HSE06 gives HfMnNaS4 (Cm) a theoretical gap of one spin of 2.14 eV.
HSE06 gives CaFe4O12Sr3 (P4/mmm) a theoretical gap of one spin of 1.84 eV.
HSE06 predicts that Sr7CaCo3Fe5O24 (Cm) has a theoretical gap of one spin of 1.69 eV.
HSE06 gives Ag6F12P (R-3) a theoretical gap of one spin of 3.23 eV.